r²SCAN gives AlFe<sub>2</sub>Si [#123] (biaxial ε<sub>∥</sub> = -3.6%, (100) plane) a lowest zone-center optical phonon frequency (negative if imaginary) of 237.4 cm⁻¹.

PBEsol predicts that AuCl [I41/amd] has a lowest zone-center optical phonon frequency (negative if imaginary) of 32.86 cm⁻¹.

EAM (force field) gives AlTa<sub>8</sub> [#139] (biaxial ε<sub>∥</sub> = +1%, (001) plane) a lowest zone-center optical phonon frequency (negative if imaginary) of 67.94 cm⁻¹.

r²SCAN gives Ag<sub>5</sub>Au<sub>2</sub> [#12] a lowest zone-center optical phonon frequency (negative if imaginary) of 65.40 cm⁻¹.

PET-OMat-S (machine-learned potential) predicts that Ag<sub>5</sub>In<sub>2</sub> [#2] has a lowest zone-center optical phonon frequency (negative if imaginary) of 54.32 cm⁻¹.

PBEsol gives F<sub>6</sub>YZr [#225] (uniaxial strain ε = +1% along [110]) a lowest zone-center optical phonon frequency (negative if imaginary) of 58.77 cm⁻¹.

rVV10 gives Cd2Sn2S3Te [Amm2] a lowest zone-center optical phonon frequency (negative if imaginary) of -36.30 cm⁻¹.

MACE-MPA-0 (machine-learned potential) predicts that In<sub>3</sub>Pd<sub>2</sub> [#164] (uniaxially strained by +2.4% along [0001], zero transverse strain) has a lowest zone-center optical phonon frequency (negative if imaginary) of 76.17 cm⁻¹.

optB88-vdW predicts that CrB-type GeY (uniaxial strain ε = -2.4% along [100]) has a lowest zone-center optical phonon frequency (negative if imaginary) of 91.33 cm⁻¹.

GFN1-xTB (tight binding) gives SiC (silicon carbide) [#156] (biaxial ε<sub>∥</sub> = +1.5%, (11-20) plane) a lowest zone-center optical phonon frequency (negative if imaginary) of 145.2 cm⁻¹.

r²SCAN gives GaMn<sub>3</sub> [#225] (remark: not the ground state) a lowest zone-center optical phonon frequency (negative if imaginary) of 162.8 cm⁻¹.

HSE06 predicts that Na2CsNbO4 [I-42m] (-1% biaxial strain in the (001) plane) has a lowest zone-center optical phonon frequency (negative if imaginary) of 88.02 cm⁻¹.

r²SCAN gives TaRuPt4 [F-43m] a lowest zone-center optical phonon frequency (negative if imaginary) of -64.53 cm⁻¹.

r²SCAN gives Cd<sub>2</sub>Hg<sub>3</sub>Se<sub>8</sub>Zn<sub>3</sub> [#156] a lowest zone-center optical phonon frequency (negative if imaginary) of 14.72 cm⁻¹, a direction-averaged lattice contribution to the thermal conductivity at 300 K of 0.833 W/(m·K), an in-plane (⊥ c) lattice thermal conductivity at 300 K of 1.048 W/(m·K) and a Tr(κ<sub>L</sub>)/3 at 300 K with zero isotopic mass variance of 0.844 W/(m·K).

EAM (force field) predicts that FeMgPt<sub>2</sub> [#123] (+1% (001) biaxial strain, out-of-plane dimension fixed) (remark: doubtful: it relaxed to a cell whose proportions differ from the given one's by over 8%) has a lowest zone-center optical phonon frequency (negative if imaginary) of 68.22 cm⁻¹.

PBEsol predicts that NiPt [#166] (biaxial ε<sub>∥</sub> = -0.5%, (11-20) plane) has a lowest zone-center optical phonon frequency (negative if imaginary) of 136.5 cm⁻¹.